DFT results

SrAg₂NiCl₈ [#10] | HSE06 | calculated energy gap for one spin direction 3.63 eV
K₂CrVN₄ [#82] | HSE06 | calculated energy gap for one spin direction 2.61 eV